{"compound": "1T-TiTe2", "space_group": "P-3m1", "method": "PBE", "unit cell volume (3 atoms) [Å³]": 85.38}
{"compound": "Nb4ZnC2As", "space_group": "P-6m2", "method": "r²SCAN", "unit cell volume (8 atoms) [Å³]": 115.6, "volume per atom [Å³]": 14.45}